Calculated properties

With r2SCAN+rVV10, we obtain for In$_{2}$LaI$_{5}$ [P2$_{1}$/m] an average electron effective mass of 4.33 m_e.
With GGA-PBEsol, we obtain for magnesium oxide (MgO) [Fm$\bar{3}$m] (-1.6% [001] uniaxial strain) an average electron effective mass of 0.35 m_e.
Calculations on titanium dioxide (TiO$_{2}$) [Fd$\bar{3}$m] with GLLB-SC yield an average electron effective mass of 1.18 m_e. Experimentally, TiO2 (anatase, I41/amd) has an electron mass of 1 m_e (smallest effective mass, slightly oxygen-deficient).
With PBE+D3, we obtain for Sn$_{5}$SiC$_{6}$ [P31m] an average electron effective mass of 0.17 m_e.
With GGA-PBE, we obtain for fluorite-type mercuric fluoride an average electron effective mass of 0.27 m_e.
With GGA-PBEsol, we obtain for Zn$_{4}$MgO$_{5}$ [P3m1] an average electron effective mass of 0.19 m_e.
Calculations on α-Zr$_{2}$N$_{2}$S (biaxially strained by +1% in the (0001) plane) with mBJ yield an average electron effective mass of 0.47 m_e.
Calculations on GaInScN$_{3}$ [P3m1] with GGA-PBE yield an average electron effective mass of 0.17 m_e.
With r2SCAN+rVV10, we obtain for InSbSe [P3m1] an average electron effective mass of 0.06 m_e.
With LAK, we obtain for hexagonal lanthanum oxysulfide [P$\bar{3}$m1] (under biaxial strain of +2.4% in the (0001) plane, other dimensions fixed) an average electron effective mass of 1.02 m_e.
Calculations on Nb$_{3}$TaN$_{4}$ [Pmm2] (-1.5% [010] uniaxial strain) with GGA-PBE (remark: doubtful) yield an average electron effective mass of 0.47 m_e.
With r2SCAN+rVV10, we obtain for PbThI6 [P-31c] an average electron effective mass of 0.96 m_e.
Calculations on ZnHgI$_{4}$ [P$\bar{4}$m2] with r2SCAN meta-GGA yield an average electron effective mass of 0.30 m_e.
With GGA-PBE, we obtain for MoCaSr$_{2}$O$_{6}$ [I4/m] an average electron effective mass of 0.99 m_e.
Calculations on rock-salt SrS [Fm-3m] with GGA-PBEsol yield an average electron effective mass of 0.40 m_e.
Calculations on ZrCuKS$_{3}$ [Cmcm] with GGA-PBE yield an average electron effective mass of 0.88 m_e.
With GGA-PBE, we obtain for lithium arsenide (Li$_{3}$As) [P6$_{3}$/mmc] (lattice parameters set to Li$_{3}$P values) an average electron effective mass of 0.27 m_e.
With GGA-PBE, we obtain for AlInN$_{2}$ [R3m] (under biaxial strain of +1.6% in the (0001) plane, other dimensions fixed) an average electron effective mass of 0.12 m_e.
Calculations on SnInSeBr [P4/nmm] with r2SCAN meta-GGA yield an average electron effective mass of 0.21 m_e.
Calculations on GeSi$_{3}$ [P3m1] (biaxially strained by -1.6% in the (0001) plane) with WC yield an average electron effective mass of 0.23 m_e.
Calculations on LuVSe4 [I41/amd] with r2SCAN meta-GGA yield an average electron effective mass of 0.55 m_e.
With GGA-PBE, we obtain for zinc gallium selenide (ZnGa$_{2}$Se$_{4}$) [I$\bar{4}$] (lattice parameters set to ZnGa$_{2}$S$_{4}$ values) an average electron effective mass of 0.14 m_e.
With GGA-PBE, we obtain for Al3P2As [I-4m2] (on the lattice of Ga3P2As) (remark: doubtful) an average electron effective mass of 0.33 m_e.
Calculations on cuprous chromite (CuCrO$_{2}$) [P6$_{3}$/mmc] with r2SCAN+U yield an average electron effective mass of 0.93 m_e.